Task: estimate the DFT (LDA) result for 2H-tungsten diselenide.
Answer: conventional cell volume 117.1 Å³ and number of formula units Z 2

Task: estimate the PET-OMat-S (machine-learned potential) result for Al3B3Sb4As2 (P3m1).
Answer: unit-cell volume 266.1 Å³ and number of formula units Z 1

Q: What does DFT (r2SCAN) give for LaTh2Os2Ga2 (Immm)?
A: The volume of the unit cell (14 atoms) is 326.1 Å³ and the volume per atom is 23.29 Å³.

Q: What does DFT (LDA) give for MnCaSe2 (R-3m) (remark: not the ground state)?
A: The volume of the conventional unit cell (hexagonal axes) is 257.6 Å³ and the number of atoms in the cell is 12.